{"formula": "Mg3CuAg2In3", "sg": "No. 189", "xc": "r2SCAN", "E above hull [meV atom⁻¹]": 0.0, "cohesive energy [eV atom⁻¹]": 2.60, "N(EF) [per eV per atom]": 0.29, "bare Sommerfeld coefficient [mJ/(mol K²)]": 6.12, "D_calc [g cm⁻³]": 6.60}
{"formula": "CoPt2", "sg": "No. 63", "xc": "r2SCAN", "E above hull [meV atom⁻¹]": 29, "cohesive energy [eV atom⁻¹]": 5.49, "N(EF) [per eV per atom]": 0.71, "bare Sommerfeld coefficient [mJ/(mol K²)]": 5.04, "D_calc [g cm⁻³]": 17.51, "SOC-corrected formation energy [eV atom⁻¹]": -0.098}
{"formula": "Cs6SCl2", "sg": "No. 58", "xc": "r2SCAN+rVV10", "E above hull [meV atom⁻¹]": 83, "cohesive energy [eV atom⁻¹]": 2.54, "N(EF) [per eV per atom]": 0.14, "bare Sommerfeld coefficient [mJ/(mol K²)]": 2.97, "D_calc [g cm⁻³]": 2.81}
{"formula": "ScAu2Zn4", "sg": "No. 136", "xc": "r2SCAN", "E above hull [meV atom⁻¹]": 45, "cohesive energy [eV atom⁻¹]": 2.76, "N(EF) [per eV per atom]": 0.32, "bare Sommerfeld coefficient [mJ/(mol K²)]": 5.32, "D_calc [g cm⁻³]": 9.91, "SOC-corrected formation energy [eV atom⁻¹]": -0.381}
{"formula": "Ce3Au6Sn5", "sg": "No. 59", "xc": "r2SCAN", "E above hull [meV atom⁻¹]": 0.0, "cohesive energy [eV atom⁻¹]": 4.13, "N(EF) [per eV per atom]": 0.41, "bare Sommerfeld coefficient [mJ/(mol K²)]": 13.4, "D_calc [g cm⁻³]": 11.17, "SOC-corrected formation energy [eV atom⁻¹]": -0.651}
{"formula": "LaScAu2Ga2", "sg": "No. 164", "xc": "r2SCAN", "E above hull [meV atom⁻¹]": 0.0, "cohesive energy [eV atom⁻¹]": 4.28, "N(EF) [per eV per atom]": 0.34, "bare Sommerfeld coefficient [mJ/(mol K²)]": 4.80, "D_calc [g cm⁻³]": 9.43, "SOC-corrected formation energy [eV atom⁻¹]": -0.900}
{"formula": "Ca4AmN5", "sg": "No. 87", "xc": "r2SCAN", "E above hull [meV atom⁻¹]": 32, "cohesive energy [eV atom⁻¹]": 4.43, "N(EF) [per eV per atom]": 0.29, "bare Sommerfeld coefficient [mJ/(mol K²)]": 6.8, "D_calc [g cm⁻³]": 5.40, "SOC-corrected formation energy [eV atom⁻¹]": -1.057}
{"formula": "Ti6Pt5Zn", "sg": "No. 12", "xc": "r2SCAN", "E above hull [meV atom⁻¹]": 36, "cohesive energy [eV atom⁻¹]": 5.70, "N(EF) [per eV per atom]": 0.65, "bare Sommerfeld coefficient [mJ/(mol K²)]": 18.4, "D_calc [g cm⁻³]": 11.96, "SOC-corrected formation energy [eV atom⁻¹]": -0.862}